{"compound": "AgAlSeS", "space_group": "P3m1, No. 156", "method": "HSE06", "unit cell volume [Å³]": 238.7, "number of atoms in the cell": 12, "volume per atom [Å³]": 19.89}
{"compound": "GaNiKF6", "space_group": "P312, No. 149", "method": "BEEF-vdW", "unit cell volume (Z = 1) [Å³]": 142.6}
{"compound": "rock-salt GeSe", "space_group": "Fm-3m", "method": "vdW-DF-cx", "unit cell volume (Z = 4) [Å³]": 182.5, "volume per atom [Å³]": 22.82}
{"compound": "InYCl2", "space_group": "R3m, No. 160", "method": "PBE+D3(BJ)", "unit cell volume (hexagonal axes) [Å³]": 308.0, "number of formula units Z": 3, "volume per atom [Å³]": 25.66}
{"compound": "In4Ca3Ge2", "space_group": "P-62m, No. 189", "method": "r2SCAN", "unit cell volume (Z = 1) [Å³]": 227.4}
{"compound": "columbite-type tin dioxide", "method": "r2SCAN", "unit cell volume [Å³]": 142.4, "number of atoms in the cell": 12}
{"compound": "Zr8SiC3", "space_group": "R-3m, No. 166", "method": "SevenNet-l3i5 (machine-learned potential)", "unit cell volume (hexagonal axes, 36 atoms) [Å³]": 698.2}
{"compound": "hexagonal NiSe", "space_group": "P63/mmc", "method": "SevenNet-l3i5 (machine-learned potential)", "unit cell volume [Å³]": 61.59, "number of atoms in the cell": 4}
{"compound": "WNb3S4Se4", "space_group": "Cm, No. 8", "method": "PBE+D3(BJ)", "unit cell volume [Å³]": 471.5, "number of atoms in the cell": 24, "volume per atom [Å³]": 19.65}
{"compound": "WRe", "space_group": "Cmmm", "method": "r2SCAN", "unit cell volume (4 atoms) [Å³]": 60.99}
{"compound": "HgOS", "space_group": "R-3m", "method": "r2SCAN+rVV10", "unit cell volume (hexagonal axes) [Å³]": 1558, "number of atoms in the cell": 72}
{"compound": "In3AlAs3Bi", "space_group": "R3m, No. 160", "method": "HISS", "unit cell volume (hexagonal axes, Z = 3) [Å³]": 688.4, "volume per atom [Å³]": 28.69}
{"compound": "Au2NaKO4", "space_group": "Amm2, No. 38", "method": "r2SCAN+rVV10", "unit cell volume [Å³]": 230.6, "number of formula units Z": 2, "volume per atom [Å³]": 14.41}
{"compound": "Ba6ZrSnO2", "space_group": "P4/mmm", "method": "SevenNet-0 (machine-learned potential)", "unit cell volume (10 atoms) [Å³]": 346.8}
{"compound": "IrLi3Si", "space_group": "R3m, No. 160", "method": "r2SCAN", "unit cell volume (hexagonal axes, Z = 3) [Å³]": 199.9, "volume per atom [Å³]": 13.33}
{"compound": "ordered Mg0.8Zn0.2O", "space_group": "I4/m, No. 87", "method": "r2SCAN", "unit cell volume (20 atoms) [Å³]": 187.6}
{"compound": "cubic calcium hexafluorozirconate", "space_group": "Fm-3m, No. 225", "method": "r2SCAN+D3(BJ)", "unit cell volume (Z = 4) [Å³]": 617.6, "volume per atom [Å³]": 19.30}
{"compound": "MnCa2O3", "space_group": "Immm, No. 71", "method": "r2SCAN", "unit cell volume (12 atoms) [Å³]": 153.7, "volume per atom [Å³]": 12.81}
{"compound": "LaGd2Mg3Pd2Au", "space_group": "Amm2", "method": "r2SCAN", "unit cell volume (18 atoms) [Å³]": 413.8}
{"compound": "RhFe4Ta", "space_group": "F-43m, No. 216", "method": "r2SCAN", "unit cell volume [Å³]": 310.1, "number of formula units Z": 4}
{"compound": "BAl4AsSb4", "space_group": "Imm2, No. 44", "method": "PET-OMAD-S (machine-learned potential)", "unit cell volume [Å³]": 507.5, "number of atoms in the cell": 20, "volume per atom [Å³]": 25.38}
{"compound": "KInF4 (potassium tetrafluoroindate)", "space_group": "Cmc2_1, No. 36", "method": "r2SCAN", "unit cell volume [Å³]": 416.2, "number of formula units Z": 4}
{"compound": "GaCuLu", "space_group": "P6_3/mmc, No. 194", "method": "BEEF-vdW", "unit cell volume [Å³]": 111.9, "number of formula units Z": 2}
{"compound": "Be2SiO4", "space_group": "R-3", "method": "r2SCAN", "unit cell volume (hexagonal axes, 126 atoms) [Å³]": 1113, "volume per atom [Å³]": 8.830}